First-principles data

Formula & Symmetry & Method & Unit cell volume (8 atoms) [Å³] & Volume per atom [Å³] \\
\hline
GaAu$_{2}$Zr & I4/mmm & r²SCAN+SOC & 144.6 & 18.07 \\